At the r2SCAN+rVV10 level, the gallium titanium vanadium oxide GaTi2VO8 [No. 7] shows a volume of the unit cell (Z = 2) of 237.8 Å³.
At the PET-OMat-S (machine-learned potential) level, the tungsten molybdenum nitride WMo7N8 [No. 187] shows a cell volume of 162.0 Å³ and a number of formula units Z of 1.
According to r²SCAN, the molybdenum silicide Mo2Si [No. 140] has a unit-cell volume (12 atoms) of 173.1 Å³ and a volume per atom of 14.43 Å³.
According to r2SCAN+rVV10, the calcium tin selenide Ca3SnSe4 [No. 221] has a volume of the unit cell of 208.6 Å³ and a number of atoms in the cell of 8.